When orthorhombic Hf$_{11}$Ni$_4$Zn$_9$ (#65) is calculated with r2SCAN, the unit cell volume is 812.2 Å³ and the number of formula units Z is 2.
When rock-salt BaS is calculated with PBEsol, the volume of the unit cell (8 atoms) is 253.8 Å³.
When BaS2 (C2/c) is calculated with PBEsol, the unit cell volume (Z = 4) is 341.9 Å³ and the volume per atom is 28.49 Å³.
We ran r2SCAN on Ti5C2S (P63/mmc) and found that its unit cell volume is 216.3 Å³ and its number of formula units Z is 2.
When orthorhombic Pb$_2$Ti$_2$O$_5$S (#38) is calculated with PBE, the unit-cell volume is 319.9 Å³ and the number of atoms in the cell is 20.
When orthorhombic Sr$_4$La$_{12}$Ni$_{16}$Sn$_{29}$Sb$_3$ (#35) is calculated with r2SCAN, the conventional cell volume is 3041 Å³ and the number of atoms in the cell is 128.
We ran MS2 on hexagonal AlYZn$_4$ (#191) and found that its volume of the conventional unit cell is 102.3 Å³ and its number of atoms in the cell is 6.
When orthorhombic Y$_6$Ru$_5$Ag (#71) is calculated with PET-MAD-S 1.6 (machine-learned potential), the unit cell volume (24 atoms) is 479.5 Å³.
When monoclinic CoNiCu$_{10}$ (#12) is calculated with r2SCAN+rVV10, the unit cell volume (24 atoms) is 269.4 Å³.
We ran rVV10 on C10H8As3O6Ta (C2) and found that its unit-cell volume is 756.3 Å³ and its number of formula units Z is 2.
We ran r2SCAN+U on Ba2VWO6 (P4/mmm) and found that its volume of the conventional unit cell (Z = 1) is 132.1 Å³.
When monoclinic Cu$_2$SnS$_3$ (#9) is calculated with r2SCAN+rVV10, the unit cell volume (Z = 4) is 473.3 Å³.
We ran r2SCAN+rVV10 on PdCuGe4 (R-3m) and found that its unit-cell volume (hexagonal axes) is 310.7 Å³ and its number of atoms in the cell is 18.
When Sc2NbZn (P4/mmm) is calculated with r2SCAN, the unit cell volume is 78.08 Å³, the number of formula units Z is 1 and the volume per atom is 19.52 Å³.
When trigonal Al$_4$Se$_3$S (#156) is calculated with r2SCAN+D3(BJ), the cell volume V is 192.4 Å³, the number of formula units Z is 1 and the volume per atom is 24.05 Å³.
When zinc-blende GaSb is calculated with PBE+D3, the cell volume is 238.0 Å³ and the number of atoms in the cell is 8.